Computed values

Within DFT (PBE), TiSiO4 (space group F-43m) is found to have a volume of the unit cell of 502.6 Å³ and a number of formula units Z of 4. Within r2SCAN meta-GGA, hexagonal Mg2Ni is found to have a volume of the unit cell of 299.5 Å³ and a number of formula units Z of 6. Co4NbV3 (space group I4/mmm) was studied in DFT (PBEsol), where its volume of the unit cell (Z = 2) equals 190.0 Å³. Within r2SCAN meta-GGA, SnSi3CGe3 (space group R3m, #160) is found to have a volume of the unit cell (hexagonal axes) of 478.3 Å³ and a number of formula units Z of 3.